DFT-r2SCAN run on Ta2NbMo5 (I4/mmm) finished: convex hull distance ΔE_hull = 16 meV/atom, cohesion energy = 6.47 eV per atom, DOS at EF = 0.50 per eV per atom, unrenormalized Sommerfeld coefficient γ0 = 9.52 mJ/(mol K²), mass per unit volume = 11.84 g cm⁻³, energy of formation including the spin-orbit interaction = -0.158 eV per atom
DFT-r2SCAN run on orthorhombic Cu2NiPd5 (Pbam) finished: convex hull distance ΔE_hull = 18 meV/atom, cohesion energy = 4.17 eV per atom, DOS at EF = 0.65 per eV per atom, unrenormalized Sommerfeld coefficient γ0 = 12.16 mJ/(mol K²), mass per unit volume = 10.88 g cm⁻³
DFT-r2SCAN run on Mg2ZrIn (P4/mmm) finished: convex hull distance ΔE_hull = 0.0 meV/atom, cohesion energy = 3.14 eV per atom, DOS at EF = 0.46 per eV per atom, unrenormalized Sommerfeld coefficient γ0 = 4.36 mJ/(mol K²), mass per unit volume = 4.94 g cm⁻³
r2SCAN+rVV10 run on monoclinic IrPdTe4 (P2/m) finished: convex hull distance ΔE_hull = 1 meV/atom, cohesion energy = 4.02 eV per atom, DOS at EF = 0.33 per eV per atom, unrenormalized Sommerfeld coefficient γ0 = 4.62 mJ/(mol K²), mass per unit volume = 9.12 g cm⁻³, energy of formation including the spin-orbit interaction = -0.339 eV per atom
PBEsol+DMFT run on orthorhombic Mg5Sn2Ti (C222) finished: electronic heat capacity coefficient = 21.752 mJ/(mol K²)
PBEsol+DMFT run on orthorhombic Co4Ni2TiW (Pmm2) finished: electronic heat capacity coefficient = 34.504 mJ/(mol K²)
DFT-r2SCAN run on La11Rh4Ga9 (Cmmm) finished: convex hull distance ΔE_hull = 41 meV/atom, cohesion energy = 4.50 eV per atom, DOS at EF = 0.71 per eV per atom, unrenormalized Sommerfeld coefficient γ0 = 39.8 mJ/(mol K²), mass per unit volume = 7.14 g cm⁻³
DFT-r2SCAN run on Y2MgIr2 (Immm) finished: convex hull distance ΔE_hull = 0.0 meV/atom, cohesion energy = 5.64 eV per atom, DOS at EF = 0.46 per eV per atom, unrenormalized Sommerfeld coefficient γ0 = 5.40 mJ/(mol K²), mass per unit volume = 9.33 g cm⁻³, energy of formation including the spin-orbit interaction = -0.789 eV per atom
DFT-r2SCAN run on SrSnGe (P3m1) finished: convex hull distance ΔE_hull = 4 meV/atom, cohesion energy = 3.56 eV per atom, DOS at EF = 0.06 per eV per atom, unrenormalized Sommerfeld coefficient γ0 = 0.42 mJ/(mol K²), mass per unit volume = 5.27 g cm⁻³, energy of formation including the spin-orbit interaction = -0.584 eV per atom
self-consistent phonons (a learned potential corrected by r2SCAN, on DFT's structure as the potential relaxed it when warm) run on tetragonal Cs2PbSi (I-42d), temperature: 300 finished: vibrational entropy at 300 K by SCPH in a potential corrected to r2SCAN = 215.6 J/(mol K), temperature above which the structure is dynamically stable by SCPH with a machine-learning potential corrected to r2SCAN = 0.0 K, anharmonicity measure σ^A at 300 K without zero-point motion (SCPH, r2SCAN-corrected potential) = 0.28
PET-OMAD-S (machine-learned potential) run on hexagonal Al2RuTi (P-6m2) finished: minimum optical phonon frequency ω_min at the Γ point (imaginary modes negative) = 129.7 cm-1, mean coefficient of linear thermal expansion at T = 300 K = 11.62 10⁻⁶/K, CTE perpendicular to c at 300 K = 5.328 10⁻⁶/K, linear thermal expansion coefficient parallel to the c axis at 300 K = 24.21 10⁻⁶/K, Grüneisen parameter at 300 K = 1.786, constant-pressure heat capacity at 300 K = 91.88 J/(mol K)
r2SCAN+rVV10 run on tetragonal Ag2MgSe4Sn (I-42m) finished: entropy of lattice vibrations at 50 K = 74.4 J/(mol K), entropy of lattice vibrations at 100 K = 153.6 J/(mol K), entropy of lattice vibrations at 200 K = 266.4 J/(mol K), entropy of lattice vibrations at 298 K = 340.8 J/(mol K), entropy of lattice vibrations at 600 K = 476.8 J/(mol K), entropy of lattice vibrations at 1000 K = 577.6 J/(mol K)
a learned potential, quasi-harmonic to first order, at constant pressure, without any electrons' part, on a structure that the potential relaxed and DFT didn't run on half-Heusler AsIrZr (F-43m) finished: constant-pressure heat capacity at 300 K from a machine-learning potential = 70.8 J/(mol K)
DFT-r2SCAN run on Hf2Mn5B4 (Fmmm) finished: convex hull distance ΔE_hull = 227 meV/atom, cohesion energy = 5.23 eV per atom, DOS at EF = 0.46 per eV per atom, unrenormalized Sommerfeld coefficient γ0 = 11.8 mJ/(mol K²), mass per unit volume = 9.04 g cm⁻³, energy of formation including the spin-orbit interaction = -0.357 eV per atom
PBEsol+DMFT run on orthorhombic Al5MoTi2 (Pmmm) finished: electronic heat capacity coefficient = 13.544 mJ/(mol K²)
DFT-r2SCAN run on trigonal Rh3Sc2Sn (P-3m1) finished: convex hull distance ΔE_hull = 18 meV/atom, cohesion energy = 5.57 eV per atom, DOS at EF = 0.59 per eV per atom, unrenormalized Sommerfeld coefficient γ0 = 8.40 mJ/(mol K²), mass per unit volume = 8.70 g cm⁻³, energy of formation including the spin-orbit interaction = -0.964 eV per atom